Calculated properties

At the DFT (r2SCAN) level, Rb2RuF8 (C2/m, #12) shows an energy above hull of 43 meV/atom, a cohesive energy of 3.60 eV/atom and a density of 3.19 g/cm³.

According to r2SCAN+rVV10, Cs3Pb2I7 (I4/mmm, #139) has an energy above hull of 49 meV/atom, a cohesive energy of 2.81 eV/atom, a density of 4.63 g/cm³ and a formation energy with spin-orbit coupling of -1.201 eV/atom.

At the DFT (r2SCAN) level, CeSiO4 (I41/amd) shows an energy above hull of 22 meV/atom, a cohesive energy of 6.68 eV/atom and a density of 5.06 g/cm³.

According to DFT (r2SCAN), KUNbO6 (Pnma, #62) has an energy above hull of 0.0 meV/atom, a cohesive energy of 6.35 eV/atom, a density of 5.90 g/cm³ and a formation energy with spin-orbit coupling of -3.056 eV/atom.

According to DFT (r2SCAN), KMn(CN)3 (P21/c) has an energy above hull of 138 meV/atom, a cohesive energy of 5.37 eV/atom and a density of 2.28 g/cm³.

At the r2SCAN+rVV10 level, Cs2NaBi (P6_3/mmc, #194) shows an energy above hull of 0.0 meV/atom, a cohesive energy of 1.84 eV/atom, a density of 4.45 g/cm³ and a formation energy with spin-orbit coupling of -0.525 eV/atom.

According to DFT (r2SCAN), Ca2PF (Pmmn, #59) has an energy above hull of 23 meV/atom, a cohesive energy of 4.52 eV/atom and a density of 2.55 g/cm³.

At the r2SCAN+rVV10 level, C28H26N4NiO10 (P-1, #2) shows an energy above hull of 183 meV/atom, a cohesive energy of 5.11 eV/atom and a density of 1.59 g/cm³.